First-principles data

* hexagonal Zr5Ge3 in P63/mcm: PBE0 net moment 0.00 μB per formula unit
* orthorhombic MnHfO2Br2 in Cmm2: r²SCAN+rVV10 magnetic moment 0.00 μB per formula unit
* tetragonal TiFe2Al in P4/mmm: PBEsol+SOC (remark: other calculations of this phase find no net moment) total spin moment 0.54 μB/formula unit
* rhombohedral ZnCoSe2 in R3m: r²SCAN+rVV10 magnetic moment 0.00 μB/formula unit
* trigonal Mg9Tc(CN2)10 in P-3m1: r2SCAN meta-GGA (remark: the magnetic order is undecided) magnetic moment per formula unit 1.00 μB
* orthorhombic MnCoPtNi5 in Immm: AM05 (remark: another spin order may be lower) total magnetic moment 8.6 μB per formula unit
* 2-MnP4: vdW-DF-cx magnetic moment per formula unit 0.00 μB
* Fe3CoPt3Ni5 in Pmm2: GGA-PBE (remark: another spin order may be lower) total spin moment per formula unit 15.43 μB
* rhombohedral Ho2Ir5B2 in R-3m: GGA-PBE (remark: 4f moments left out) total magnetic moment per formula unit 0.00 μB
* triclinic Li8Fe4O11 in P1: PBE0 magnetic moment 0.00 μB per formula unit
* tetragonal SrFeNO2 in P4/mmm: GGA-PBE (remark: another spin order may be lower) magnetic moment 2.11 μB/formula unit
* Fe6GeSb3 in Cmcm: r2SCAN meta-GGA total magnetic moment 15.71 μB/formula unit
* orthorhombic BeAlCrSe4 in Imma: r2SCAN meta-GGA magnetic moment 0.00 μB/formula unit
* tetragonal Zr4Mn3Rh in P4/mmm: LAK (remark: another spin order may be lower) total spin moment 6.83 μB/formula unit
* orthorhombic ZnZrN2 in Pna21: r²SCAN+rVV10 magnetic moment 0.00 μB per formula unit
* orthorhombic Ir4BeSi2 in Pnma: GGA-PBEsol magnetic moment 0.00 μB/formula unit
* FrSbO3 in P-31c: HSE06+D3 magnetic moment per formula unit 0.00 μB
* β-MnS: HSE06 hybrid DFT net magnetic moment 0.00 μB per formula unit
* monoclinic ScGeTe3 in P21/m: r²SCAN+rVV10 total magnetic moment 0.00 μB/formula unit
* Ti2FeCoSb2 in R3m: r2SCAN meta-GGA net moment 0.99 μB per formula unit
* orthorhombic Ta2Ni5 in Ibam: r2SCAN meta-GGA total magnetic moment per formula unit 0.00 μB
* orthorhombic MgAl2TiO6 in Pna21: r²SCAN+rVV10 magnetic moment 0.00 μB/formula unit
* hexagonal NaLiO2 in P63/mmc: r2SCAN meta-GGA total spin moment per formula unit 0.00 μB
* cubic GdPdCu4 in F-43m: r2SCAN meta-GGA net magnetic moment 7.52 μB per formula unit
* trigonal Hf2ZrOs4Ir2Al2Si in P-3m1: r2SCAN meta-GGA magnetic moment 0.00 μB/formula unit
* rhombohedral Th2Co17: r2SCAN meta-GGA net magnetic moment per formula unit 25.74 μB
* monoclinic Bi3FeMo2O12: r²SCAN+U magnetic moment per formula unit 0.00 μB
* tetragonal MgCd3Se4 in I-42m: HSE06 hybrid DFT net moment per formula unit 0.00 μB
* rhombohedral YZnPO in R-3m: GGA-PBE net magnetic moment 0.00 μB/formula unit
* CuSi2N3 in Cc: r2SCAN meta-GGA magnetic moment 0.00 μB/formula unit
* Ca2PdO3 in Immm: r2SCAN meta-GGA net moment 0.00 μB per formula unit
* rhombohedral Ni2HfO5 in R-3m: r²SCAN+U net magnetic moment 0.00 μB per formula unit